Computed values

Within r2SCAN+rVV10, a film of Rh(111) on YF3(001) (remark: this method failed a lab check: a work of adhesion's change between two substrates) is found to have a work of interfacial separation per unit area of 0.790 J/m², a work of adhesion (capped at twice the metal surface energy) of 0.785 J/m² and an angle of contact of 135 degrees. P63/mmc MoTe2(0001) on Pnma ThS2(100) was studied in r2SCAN+rVV10, where its interface separation energy equals 0.253 J/m², its shortest nearest-neighbour distance across the interface equals 3.43 Å and its interfacial dipole energy equals -0.375 eV. Mg(0001) on Sn-ended Zr2SnC(0001) (211 MAX structure) was studied in r2SCAN+rVV10, where its work of interfacial separation per unit area equals 1.71 J/m², its work of adhesion (capped at twice the metal surface energy) equals 1.33 J/m², its angle of contact equals 0 degrees and its separation between the metal and substrate slabs equals 2.58 Å. Zn(0001) on top of SrWO4(001) was studied in r2SCAN+rVV10 (remark: this method failed a lab check: work of separation), where its interface separation energy equals 0.393 J/m².